Simulation summary

r²SCAN+rVV10 predicts that SrDy3Si4 in Pmn21 has a cell volume V of 360.8 Å³ and a number of formula units Z of 2.
rev-vdW-DF2 gives CuIn2S4 in P6_3mc a cell volume V (14 atoms) of 312.9 Å³ and a volume per atom of 22.35 Å³.
MS-B86bl gives Pb4HgS3Se2 in R3m a conventional cell volume (hexagonal axes, 30 atoms) of 811.8 Å³ and a volume per atom of 27.06 Å³.
r²SCAN+D3(BJ)-ATM gives Al2GeSiO7 in Cm a unit cell volume of 228.1 Å³, a number of atoms in the cell of 22 and a volume per atom of 10.37 Å³.
PET-MAD-S 1.6 (machine-learned potential) predicts that α-ThSi2-type LaSi2 has a unit cell volume (12 atoms) of 258.2 Å³ and a volume per atom of 21.52 Å³.
DFT-PBEsol predicts that LaIr3B2 in P6/mmm has a unit cell volume of 81.90 Å³, a number of atoms in the cell of 6 and a volume per atom of 13.65 Å³.
DFT-PBEsol gives L12 LaSn3 in Pm-3m a unit cell volume (Z = 1) of 105.9 Å³.
DFT (LDA) predicts that Hf3Te in Pm-3m has a conventional cell volume (4 atoms) of 80.50 Å³.
DFT-r2SCAN predicts that ZrNi2Cu3 in Cmmm has a volume of the conventional unit cell (12 atoms) of 157.0 Å³ and a volume per atom of 13.08 Å³.
DFT-r2SCAN gives Y2Au4Zn3Al in P-4m2 a unit cell volume (10 atoms) of 193.5 Å³.
DFT-r2SCAN gives Nb3AlN in Cmcm a volume of the conventional unit cell (Z = 4) of 293.5 Å³.
r²SCAN+U predicts that K2FeCl5·H2O in Pnma has a cell volume V of 940.3 Å³ and a number of formula units Z of 4.
DFT-r2SCAN predicts that ZrCuAl5 in P4/mmm has a cell volume V of 116.1 Å³ and a number of atoms in the cell of 7.
DFT-r2SCAN predicts that HfPd2CoSi4 in Pm has a unit cell volume (Z = 1) of 116.9 Å³ and a volume per atom of 14.62 Å³.
DFT (LDA) predicts that In3AlTe6 in R3 has a unit cell volume (hexagonal axes) of 901.4 Å³, a number of formula units Z of 3 and a volume per atom of 30.05 Å³.
DFT-PBEsol gives Cs2BaClI3 in Immm a conventional cell volume of 751.5 Å³, a number of formula units Z of 2 and a volume per atom of 53.68 Å³.